Simulation summary

[HSE06 hybrid DFT] beta-Ge3N4 (P63/m), Al on Ge's site (remark: further charges may be stable): acceptor ionization energy (0/−) = 0.77 eV, (0/−) charge transition level below the CBM = 2.94 eV
[r2SCAN meta-GGA] Y₂CuZnAs₂O₂ (P4̄m2, #115), +2.4% isotropic strain within the (110) plane: mean density of states in a window of roughly ±0.2 eV centred on EF = 0.172 states/eV per atom, elastic strain energy = 9.020 meV per atom, mean in-plane stress σ∥ (positive = tensile) = 3.438 GPa
[r2SCAN meta-GGA] ScVP (Pnma, #62): minimum vanadium–phosphorus bond distance d_min = 2.44 Å, minimum scandium–phosphorus bond distance d_min = 2.67 Å
[r2SCAN meta-GGA] Ca₄PdPt₂Ag (R3̄m, #166): interband imaginary permittivity ε″ at 3 eV = 5.1, interband imaginary permittivity ε″ at 5 eV = 3.5